Computed values

When Mn2 S3 in P-31c is calculated with hybrid DFT (HSE06), the calculated electronic band gap is 0.0 eV.
When Ba1 Cd1 in Pm-3m is calculated with DFT (r2SCAN), the Im ε<sub>inter</sub> at ħω = 0.5 eV is 32, the Im ε<sub>inter</sub> at ħω = 0.75 eV is 31, the Im ε<sub>inter</sub> at ħω = 1 eV is 25, the Im ε<sub>inter</sub> at ħω = 1.25 eV is 12, the Im ε<sub>inter</sub> at ħω = 1.5 eV is 8.3 and the Im ε<sub>inter</sub> at ħω = 2 eV is 13.
When Ga2 Nb3 in P4/mbm is calculated with DFT (r2SCAN), the niobium 4d occupation number per atom is 4.2, the mean energy of the filled niobium 4d states measured from the Fermi level is -1.87 eV, the gallium 4s occupation number per atom is 1.0, the mean energy of the filled gallium 4s states measured from the Fermi level is -7.12 eV, the gallium 4p occupation number per atom is 2.3 and the mean energy of the filled gallium 4p states measured from the Fermi level is -2.81 eV.
When Pmmm KAuO2(001) on R-3m CdCN2(11-20) is calculated with r2SCAN+rVV10, the W<sub>sep</sub> is 0.42 J m-2, the shortest film–substrate distance is 2.46 Å and the interface dipole is -2.56 eV.
We ran DFT (r2SCAN) on H6 K2 Mn1 Na1 in Fm-3m and found that its atomisation energy per atom is 2.23 eV/atom.
When holes in ZrTeO5 in C2/c is calculated with HSE06+SOC, the largest ratio of power factor to scattering time at room temperature is 6.4 ×10¹⁰ W/(m K² s), the largest ratio of power factor to scattering time at 600 K is 17 ×10¹⁰ W/(m K² s) and the largest ratio of power factor to scattering time at 900 K is 27 ×10¹⁰ W/(m K² s).
When Co1 Zn6 in Cmmm is calculated with DFT (r2SCAN), the K<sub>0</sub> is 100 GPa.
When Nb2WCo4Ag in Pmmm is calculated with DFT-PBEsol, the D(E) averaged from about 0.2 eV below to about 0.2 eV above E<sub>F</sub> is 0.914 states/eV per atom.
We ran DFT (r2SCAN) on Pd6 Sb2 Si1 in P-62m and found that its g(E<sub>F</sub>) is 0.44 per eV per atom.
We ran DFT (r2SCAN) on Fe11 Ge12 Mn9 in C2/m and found that its largest atomic magnetic moment is 3.50 μ_B, its spontaneous magnetization is 0.56 T, its modulus of the electron spin polarization P(E<sub>F</sub>) is 19 % and its E(lowest non-FM order) − E(FM) is -25 meV per magnetic atom.
We ran DFT (r2SCAN) on Cu1 Mg2 Pd3 in P-3m1 and found that its average QTAIM atomic volume of Mg is 5.3 Å3, its average QTAIM atomic volume of Pd is 21.5 Å3 and its average QTAIM atomic volume of Cu is 12.8 Å3.
We ran DFT-PBEsol on Ca1 Cu2 Pt1 in R3m and found that its formation energy per atom is -0.3 eV/atom.
When Sr8Mg3FeMo4O24 in C2/m is calculated with hybrid DFT (HSE06), the max. abs. magnetic moment per Fe atom (within atomic spheres) is 3.54 μ_B.
We ran r2SCAN+rVV10 with HSE06 band edges on a ZrSi<sub>2</sub>(010) [Cmcm]/LiBr(100) [Fm-3m] stack (remark: this method failed a lab check: a barrier's change between two metals on one substrate) and found that its n-type Schottky barrier is 2.02 eV and its p-type Schottky barrier is 4.11 eV.
We ran DFT (r2SCAN) on In5 Ir1 in Pmma and found that its real part of the dielectric function at 633 nm is -12 and its imaginary part of the dielectric function at 633 nm is 35.
When Na2 O7 W2 in Cmc2<sub>1</sub> is calculated with DFT (r2SCAN), the magnetic moment per atom is 0.0 μB/atom.